Calculated properties

Within r²SCAN, Y3Mg3PdCuZn [P-6, #174] is found to have an electron-phonon coupling parameter λ_ep of 0.44, a share of the total EPC constant due to the three lowest-frequency phonon branches of 28 %, a superconducting transition temperature of 0.45 K, a T_c (anisotropic) of 0.48 K, a Tc (McMillan) of 0.53 K and a T_c^AD of 0.54 K.